First-principles data

compound; space group; case; theory; remark; result
famatinite Cu3SbS4; -; at 300 K; DFT-r2SCAN; -; "50% thermal conductivity accumulation frequency 40 cm^-1; 90% thermal conductivity accumulation frequency 85 cm^-1"
La2Cu4Zn3In; P-4m2, No. 115; Vac_Cu⁰ defect (site 3 of 3), 30-atom cell, from the pure elements; BEEF-vdW; doubtful: it includes the strain energy of another functional's geometry; defect formation enthalpy ΔHf -0.09 eV
FeUI6; C2/m, No. 12; -; r²SCAN+U+rVV10; -; effective electron mass at 2° to the c direction 11 m_e
PdScAlTe5; P3m1; -; r²SCAN+rVV10; -; "density ρ 5.83 g cm⁻³; E_hull (compound itself excluded from the hull) 49 meV/atom; crystal binding energy relative to isolated atoms 3.81 eV per atom"
Cu5Ge2Te7; C2, No. 5; -; r²SCAN+rVV10; -; "unscreened plasma frequency 2.41 eV; square root of the mean-square Fermi velocity 4.63 ×10⁵ m/s; product of electrical resistivity ρ and carrier mean free path λ 41.9 ×10⁻¹⁶ Ω m²; minimum plasma energy ħω_p 2.10 eV; plasma frequency along the direction where it is highest 2.57 eV; ρλ product along the best axis 37.0 ×10⁻¹⁶ Ω m²"
Mg2CdZnO4; I-42m, No. 121; -; rev-vdW-DF2; -; average electron effective mass 0.24 m_e
CuSn2Sb; R3m, No. 160; -; DFT-PBEsol; -; lowest optical phonon frequency at Γ (imaginary shown as negative) 81.03 cm^-1
C12H16ClN3O2S; P-1, No. 2; -; r²SCAN+rVV10; -; V/N 9.4 Å3/atom